- trigonal Ba$_{2}$ClLaN$_{2}$ [No. 164]: r²SCAN+rVV10 unit cell volume (6 atoms) 142.1 Å³, volume per atom 23.68 Å³
- Ca2LaFe3O8 [Pmc21]: r²SCAN+U unit cell volume 345.8 Å³, number of atoms in the cell 28
- tetragonal neodymium copper oxide [I4/mmm]: DFT-PBEsol unit cell volume (Z = 2) 177.9 Å³, volume per atom 12.71 Å³
- SrCa2Fe2O5 [Immm]: PBE+U unit cell volume 275.4 Å³, number of formula units Z 2
- Pd7Tl [Fm-3m]: PET-MAD-S 1.6 (machine-learned potential) unit cell volume (32 atoms) 502.3 Å³
- Ba2Rh3O9 [I23]: DFT (r2SCAN) unit cell volume 830.5 Å³, number of formula units Z 4
- tetragonal Al$_{12}$CrMoTi$_{2}$ [No. 123]: DFT-PBEsol unit cell volume 239.5 Å³, number of atoms in the cell 16
- tetragonal CuH$_{2}$Sc [No. 123]: DFT (r2SCAN) unit cell volume (4 atoms) 37.08 Å³, volume per atom 9.270 Å³
- trigonal CuInO [No. 143]: DFT (r2SCAN) unit cell volume (72 atoms) 992.9 Å³
- monoclinic CaCs$_{2}$O$_{4}$Sn [No. 10]: SevenNet-l3i5 (machine-learned potential) unit cell volume (8 atoms) 144.6 Å³
- monoclinic Ni(HSeO$_{3}$)$_{2}$·4H$_{2}$O [No. 15]: r²SCAN+U+rVV10 unit cell volume (Z = 4) 929.2 Å³
- cubic Ca$_{3}$I$_{3}$P [No. 221]: r²SCAN+rVV10 unit cell volume 231.7 Å³, number of atoms in the cell 7
- triclinic GeO$_{8}$Si$_{3}$ [No. 1]: r²SCAN+D3(BJ)-ATM unit cell volume 206.6 Å³, number of formula units Z 1, volume per atom 17.22 Å³
- monoclinic Al$_{9}$Co$_{2}$ [No. 14]: SevenNet-0 (machine-learned potential) unit cell volume (22 atoms) 330.9 Å³
- monoclinic CrGaS$_{3}$ [No. 15]: DFT (r2SCAN) unit cell volume 752.0 Å³, number of formula units Z 8
- tetragonal GaGe$_{2}$Lu [No. 123]: DFT (r2SCAN) unit cell volume 74.92 Å³, number of formula units Z 1
- B1 MnO: PET-OMATPES (a learned potential that was trained on r²SCAN), at its own relaxed structure and not DFT's unit cell volume 87.76 Å³, number of atoms in the cell 8
- 2H-Se$_{2}$W [No. 194]: GFN1-xTB (tight binding) unit cell volume 113.1 Å³, number of formula units Z 2
- Ni2CuIn [Amm2]: DFT-PBEsol unit cell volume (16 atoms) 204.8 Å³
- orthorhombic Nb$_{2}$O$_{5}$ [No. 59]: MACE-MPA-0+D3(BJ) (machine-learned potential) unit cell volume (14 atoms) 202.9 Å³, volume per atom 14.49 Å³
- B2 GaNi [No. 221]: DFT-PBE unit cell volume (2 atoms) 24.84 Å³
- monoclinic O$_{4}$RhTa [No. 13]: hybrid DFT (HSE06) unit cell volume (Z = 2) 131.3 Å³
- tetragonal Ni$_{4}$Sb$_{2}$Sr [No. 140]: DFT (r2SCAN) unit cell volume 471.0 Å³, number of formula units Z 4
- monoclinic Ir$_{2}$Ni [No. 12]: DFT (r2SCAN) unit cell volume (12 atoms) 158.3 Å³
- Te3Se [P3121]: r²SCAN+rVV10 unit cell volume 391.8 Å³, number of atoms in the cell 12
- cubic C$_{3}$NZr$_{4}$ [No. 221]: DFT (r2SCAN) unit cell volume (8 atoms) 102.5 Å³
- orthorhombic FMnO [No. 31]: r²SCAN+rVV10 unit cell volume (Z = 2) 64.50 Å³
- monoclinic Ir$_{3}$PdSi$_{4}$ [No. 6]: DFT (r2SCAN) unit cell volume 115.0 Å³, number of atoms in the cell 8
- tetragonal PbSrTe$_{2}$ [No. 123]: DFT-PBEsol unit cell volume (Z = 1) 139.8 Å³
- rhombohedral AlNaO$_{6}$Pb$_{2}$ [No. 146]: SevenNet-0 (machine-learned potential) unit cell volume (hexagonal axes) 384.2 Å³, number of formula units Z 3, volume per atom 12.81 Å³
- ReO3-type O$_{3}$W: DFT-PBE unit cell volume (Z = 1) 56.38 Å³, volume per atom 14.09 Å³
- tetragonal N$_{3}$Ru$_{2}$Zr [No. 123]: DFT (r2SCAN) unit cell volume 128.0 Å³, number of formula units Z 2, volume per atom 10.66 Å³